Al<sub>2</sub>SiO<sub>4</sub>F<sub>2</sub> (No. 43) by r2SCAN meta-GGA -> cell volume (Z = 8) 703.4 Å³
Mo2IrCo (P4/mmm) by PET-OMat-S (machine-learned potential) -> unit cell volume 56.00 Å³, number of atoms in the cell 4, volume per atom 14.00 Å³
BeZnBr4 (I222) by HSE06+D3 -> unit cell volume 366.4 Å³, number of atoms in the cell 12
CePtPO (No. 129) by SevenNet-0 (machine-learned potential) -> unit cell volume (Z = 2) 134.0 Å³
LaYO<sub>2</sub>Te (No. 107) by DFT-LDA -> volume of the conventional unit cell (10 atoms) 195.7 Å³
Ca2MnVO6 (P21/c) by r2SCAN meta-GGA -> unit cell volume (Z = 2) 208.2 Å³, volume per atom 10.41 Å³
Rb<sub>4</sub>HCl<sub>2</sub>Br (No. 10) by DFT (PBEsol) -> unit cell volume 279.0 Å³, number of atoms in the cell 8
Th<sub>3</sub>Tl<sub>5</sub> (No. 63) by r2SCAN meta-GGA -> cell volume (32 atoms) 911.7 Å³
CrRh<sub>6</sub>Ag (No. 123) by SevenNet-l3i5 (machine-learned potential) -> volume of the unit cell 116.0 Å³, number of formula units Z 1, volume per atom 14.50 Å³
Ge3SnS2Te2 (P4/mmm) by PET-OMAD-S (machine-learned potential) -> unit cell volume 192.9 Å³, number of formula units Z 1
HfScIn (No. 129) by r2SCAN meta-GGA -> conventional cell volume (Z = 2) 141.6 Å³
Sr<sub>2</sub>MgAl<sub>3</sub> (No. 8) by HSE06 hybrid DFT -> unit-cell volume 322.3 Å³, number of formula units Z 2
AgInGeS4 (I-4) by PET-OMat-S (machine-learned potential) -> volume of the unit cell 357.9 Å³, number of formula units Z 2
SnCdSeTe (No. 99) by r2SCAN meta-GGA -> unit cell volume 113.1 Å³, number of formula units Z 1
Zr<sub>4</sub>Mn<sub>3</sub>Fe<sub>3</sub>CoRu (No. 156) by r2SCAN meta-GGA -> unit cell volume (12 atoms) 186.4 Å³, volume per atom 15.53 Å³
W<sub>2</sub>Mo<sub>5</sub> (No. 139) by PET-MAD-S 1.6 (machine-learned potential) -> volume of the unit cell 222.1 Å³, number of formula units Z 2